[HSE06 with spin-orbit coupling] triclinic LuBiB15C11N15H26Te3 (space group P1): band gap with spin-orbit coupling in HSE06 = 0.36 eV, spin splitting at the valence edge in HSE06 = 0.000 meV, linear coefficient of the valence edge's spin splitting in HSE06 = 0.06 eV Å, share of Rashba's pattern in the valence edge's spins in HSE06 = 50 %, share of the valence edge's spins on one axis in HSE06 = 100 %, overall share of the valence edge's spins on one axis in HSE06 = 52 %